1. amorphous HfAl2O5, Ti on Al's site, mean over sites: r2SCAN meta-GGA (remark: the same calculation in HSE06 failed its lab check; a learned potential made the glass) E(+/0) - E_VBM 3.01 eV, E(0/-) - E_VBM 4.16 eV
2. RuO2 in P42/mnm, biaxially strained by -0.75% in the (001) plane: PBEsol+DMFT long-time d-shell moment in the paramagnet (maximum over sites) 0.619 μB, max. d-shell μ_inst 1.649 μB, quasiparticle mass enhancement 1.630
3. Al2Np in P6/mmm: DFT-LDA average DOS within approximately ±0.4 eV of the Fermi level 1.765 states/eV per atom, spin polarisation near the Fermi level 30.36 %, largest atomic spin magnetic moment 3.168 μB; vs experiment: Al2Np (MgCu2 type, Fd-3m): ordered moment = 1.6 μB (for Np)
4. cubic ZrBaO3, conduction-band electrons: r2SCAN+SOC Seebeck coefficient at 300 K and a carrier concentration of 1e+18 cm⁻³ -522 μV K⁻¹, Seebeck coefficient at 300 K and a carrier concentration of 1e+19 cm⁻³ -327 μV K⁻¹, Seebeck coefficient at 300 K and a carrier concentration of 1e+20 cm⁻³ -156 μV K⁻¹, Seebeck coefficient at 300 K and a carrier concentration of 1e+21 cm⁻³ -51 μV K⁻¹
5. BiIn4Ag15 in P4/mmm, neutral indium vacancy defect (site 2 of 2), 40-atom host supercell, chemical potentials taken from the elemental phases: r2SCAN+SOC (remark: doubtful: it includes the strain energy of another functional's geometry) energy of formation 0.86 eV
6. Ag2Ca2Sr in I4/mmm: r2SCAN meta-GGA unscreened plasma energy of the conduction electrons 3.79 eV, minimum Drude plasma frequency over polarization directions 3.61 eV, lowest volume plasmon energy E_p 4.26 eV, width of the transparency window above the plasmon 0.00 eV, quasi-static Q_LSPR (−ε_1/ε_2) at 633 nm 1.6, solar-weighted absorptance of an optically thick sample 29 %
7. SrFe2Ge2 in C2/m: r2SCAN meta-GGA modulus of rigidity (G) 47.6 GPa, Young's modulus 116 GPa, ν 0.22, density ρ 6.13 g/cm3, bulk modulus B 67.4 GPa, A^U 0.57
8. Ga2ZnIr in Cmcm: r2SCAN meta-GGA bare plasma frequency ω_pl 4.78 eV, rms electron group velocity at E_F 6.07 ×10⁵ m/s, ρ·λ 14.7 ×10⁻¹⁶ Ω m², lowest plasma frequency ω_p 3.11 eV, largest intraband plasma frequency 6.48 eV, electrical resistivity times electron mean free path (ρ·λ) for transport along the best axis 8.89 ×10⁻¹⁶ Ω m²
9. KPrSiS4 in P21: r2SCAN+rVV10 and r2SCAN largest squared electromechanical coupling factor for thickness-shear vibration 3.6 %, max. e31,f (clamped film) 0.30 C m⁻², maximum piezoelectric energy-harvesting figure of merit (FOM) 1.1 GPa
10. Sn2CuSr in Cmcm, (001) surface plane, top layer Sn2CuSr, then Sn2CuSr: r2SCAN meta-GGA vacuum work function 3.94 eV
11. alluaudite-type Na2Fe3P3O12: HSE06 hybrid DFT largest sphere-integrated Fe moment magnitude 3.77 μB
12. rock-salt HfN in Fm-3m: HSE06 hybrid DFT Debye temperature (Θ_D) 512 K; vs experiment: Debye temperature = 291 K (NaCl type, 298 K, diffraction, X-ray Debye-Waller factors)
13. amorphous La0.4O0.6, carbon dopant on an oxygen site, arithmetic mean over sites: HSE06 hybrid DFT (remark: this method failed its lab check; a learned potential made the glass) E(2+/+) - E_VBM 3.10 eV, E_CBM - E(2+/+) 1.67 eV, E(+/0) - E_VBM 3.49 eV, E_CBM - E(+/0) 1.28 eV, E(-/2-) - E_VBM 3.27 eV, E_CBM - E(-/2-) 1.50 eV
14. Ag2LuMg in P4/mmm: SG4 atomic volume 19.9 Å³/atom
15. C2/m NbAs2(001) on R3m BaTiO3(11-20): r2SCAN+rVV10 closest atomic contact across the interface 2.01 Å, interfacial dipole 0.25 eV
16. Ga8As7N in F-43m: r2SCAN+SOC (remark: The undoped crystal's own electrons and holes change the coefficient by 10 μV/K or more up to 10²⁰ per cm³ at 300 K, up to 10²⁰ at 600 K and up to 10²⁰ at 900 K, and the second set's often at heavier doping and lower temperature too. Those values, of which some even have their sign reversed, hang on the overlap, and on giving electrons and holes the same relaxation time. r2SCAN can close a real gap. HSE06 gives these bands no gap) Seebeck coefficient at zero doping and T = 300 K -38 μV K⁻¹, Seebeck coefficient at zero doping and T = 600 K -9 μV K⁻¹, Seebeck coefficient at zero doping and T = 900 K 6 μV K⁻¹